SnPdCe in F-43m, No. 216 by DFT (LDA) → lowest ω<sub>opt</sub>(Γ) (< 0 if imaginary) 122.5 cm^-1
L12 Ga<sub>3</sub>Sc by DFT-r2SCAN → lowest ω<sub>opt</sub>(Γ) (< 0 if imaginary) 126.7 cm^-1
AlSc<sub>2</sub>N<sub>3</sub> in P-3m1, No. 164 by DFT-PBEsol → lowest ω<sub>opt</sub>(Γ) (< 0 if imaginary) 185.7 cm^-1, isotropic average of the lattice thermal conductivity tensor at 300 K 23.07 W m-1 K-1, lattice contribution to the thermal conductivity normal to the c axis at 300 K 23.39 W m-1 K-1, lattice thermal conductivity (κ<sub>xx</sub> + κ<sub>yy</sub> + κ<sub>zz</sub>)/3 at 300 K with one isotope per element 23.07 W m-1 K-1
HgSO<sub>4</sub> in F-43m, No. 216 by DFT-PBE → lowest ω<sub>opt</sub>(Γ) (< 0 if imaginary) -149.6 cm^-1
aluminum trichloride in No. 12, +2.4% biaxial strain in the (001) plane by PBE+D3(BJ) → lowest ω<sub>opt</sub>(Γ) (< 0 if imaginary) 107.0 cm^-1, average high-frequency dielectric constant 3.037, polarization-averaged long-wavelength refractive index 1.743 [experimental value: unstrained AlCl3 (C2/m): refractive index = 1.56 (at 589 nm)]
TaRuCo2 in P4/mmm by DFT-PBE → lowest ω<sub>opt</sub>(Γ) (< 0 if imaginary) 136.0 cm^-1
SbTaO<sub>4</sub> in Pmn2<sub>1</sub>, No. 31 by SevenNet-l3i5 (machine-learned potential) → lowest ω<sub>opt</sub>(Γ) (< 0 if imaginary) -63.17 cm^-1
rutile SnO<sub>2</sub> in P4<sub>2</sub>/mnm, No. 136, at 4 GPa by DFT-PBEsol → lowest ω<sub>opt</sub>(Γ) (< 0 if imaginary) 84.07 cm^-1, isotropic average of the lattice thermal conductivity tensor at 300 K 39.03 W m-1 K-1, lattice contribution to the thermal conductivity normal to the c axis at 300 K 33.06 W m-1 K-1, κ<sub>L</sub>,c(300 K) 50.98 W m-1 K-1, lattice thermal conductivity (κ<sub>xx</sub> + κ<sub>yy</sub> + κ<sub>zz</sub>)/3 at 300 K with one isotope per element 41.09 W m-1 K-1 [experimental value: SnO2 (P42/mnm) at ambient pressure: thermal conductivity = 0.295 W/(cm K), or 29.5 W/(m K) (ceramic, 314.6 K, 98 wt% SnO2, bulk density 6.62 g/cm3); SnO2 (rutile, P42/mnm) at ambient pressure: thermal conductivity = 55 W/(m K) (in the basal plane); SnO2 (tetragonal, P42/mnm) at ambient pressure: thermal conductivity = 51.4 W/(m K) (single crystal, along c, 298 K, laser flash)]